First-principles data

r²SCAN gives ZrFe₃ in P-4m2 a formation energy from the elements of -0.15 eV per atom.
r²SCAN+rVV10 gives BaSn₂Bi in Cmcm a closest Sn–Sn contact distance of 2.88 Å, a Sn–Bi nearest-neighbor distance of 3.16 Å and a Ba–Sn nearest-neighbor distance of 3.64 Å.
r²SCAN predicts that Li6TeO6 in R-3 has a bulk elastic modulus of 53 GPa.
PBEsol predicts that NiIr₅ in P-6m2 has a lowest zone-centre optic mode frequency (negative when imaginary) of 55.82 cm^-1, an e-ph resistivity at 300 K (I ∥ ab) of 11.17 μΩ·cm, a phonon-limited resistivity along the c axis at 300 K of 15.35 μΩ·cm, a λep of 0.406 and an electronic mean free path ℓ at 300 K of 4.962 nm.
r²SCAN predicts that ScRhPdCu in Pmmm has a free-carrier plasma frequency of 4.68 eV, a root-mean-square Fermi velocity of 5.21 ×10⁵ m/s, a ρ0 × λ of 12.2 ×10⁻¹⁶ Ω m², a minimum unscreened plasma frequency of 4.02 eV, a maximum plasma energy ħω_p of 5.19 eV and a best-axis ρλ of 10.2 ×10⁻¹⁶ Ω m².
r²SCAN+rVV10 gives a-Ta₀.₃₂Zr₀.₃₁Hf₀.₂₅Si₀.₁₂O₂.₁₆ (remark: a learned potential made the glass) a harmonic specific heat at 500 K of 0.409 J/g·K and a harmonic specific heat at 600 K of 0.424 J/g·K.
PBEsol gives CoPt2Al4 in R-3m (+2.4% biaxial strain in the (0001) plane, other dimensions held) a lowest zone-centre optic mode frequency (negative when imaginary) of 70.98 cm^-1.
HSE06 gives ordered In₀.₅Ga₀.₅S in P2₁/m a calculated Eg^dir of 2.008 eV.